First-principles data

Sc$_{2}$Rh$_{3}$Bi$_{2}$ (space group P4/mmm)
functional: r²SCAN
unit-cell volume: 147.5 Å³
number of formula units Z: 1

La$_{4}$SnGe$_{3}$ (space group Cm)
functional: GGA-PBEsol
unit cell volume: 436.6 Å³
number of atoms in the cell: 16

La$_{2}$HfZrN$_{2}$O$_{4}$ (space group C2)
functional: r2SCAN+D3(BJ)
cell volume V: 278.4 Å³
number of formula units Z: 2
volume per atom: 13.92 Å³

TiNi (space group Cmcm)
functional: r2SCAN+rVV10
cell volume V: 213.4 Å³
number of atoms in the cell: 16